Simulation summary

Crystal	Symmetry	Functional	Remark	Result
Heusler Co₂TiSi	-	PET-OMat-S (machine-learned potential)	-	unit-cell volume 189.6 Å³; number of formula units Z 4
Pt5Al2B	I-42m	DFT (r2SCAN)	-	unit cell volume (16 atoms) 229.1 Å³
Sr₈N₄O	F4̄3m	DFT (r2SCAN)	-	volume of the unit cell 1312 Å³; number of atoms in the cell 52
CaZn2AlGa	F222	hybrid DFT (HSE06)	-	conventional cell volume 386.8 Å³; number of formula units Z 4
Sc₂CaO₄	P6̄	DFT (r2SCAN)	-	volume of the unit cell (Z = 3) 249.3 Å³
FeVO₃	R32	SevenNet-l3i5 (machine-learned potential)	-	volume of the unit cell (hexagonal axes, 30 atoms) 318.4 Å³
Al₂Sr₃As₄	C2/c	DFT (r2SCAN)	-	unit cell volume (Z = 4) 973.1 Å³
HfSiCSn	Pmm2	DFT (PBEsol)	-	unit cell volume 71.86 Å³; number of formula units Z 1; volume per atom 17.96 Å³
Cu₂PtMg	P4/mmm	r²SCAN+SOC	-	unit cell volume (4 atoms) 54.09 Å³; volume per atom 13.52 Å³
GeSn2	P-3m1	PET-OMat-S (machine-learned potential)	-	volume of the conventional unit cell 194.0 Å³; number of atoms in the cell 6
AlOCl	Pmmn	revPBE	it relaxed far from the starting structure	unit cell volume (6 atoms) 119.2 Å³
Al₄ZnAs₄S	R3m	r²SCAN+rVV10	-	unit-cell volume (hexagonal axes, 30 atoms) 663.2 Å³
WC-type RuB	-	PET-OMAD-S (machine-learned potential)	-	volume of the conventional unit cell (2 atoms) 19.81 Å³
MnMg₂Se₃	C2/m	PET-OMat-S (machine-learned potential)	-	unit cell volume (Z = 2) 248.3 Å³; volume per atom 20.69 Å³
WNbB	Cmcm	TM	-	cell volume V 153.7 Å³; number of formula units Z 4
SiCoGe	Pnma	DFT (r2SCAN)	-	conventional cell volume 168.1 Å³; number of formula units Z 4; volume per atom 14.01 Å³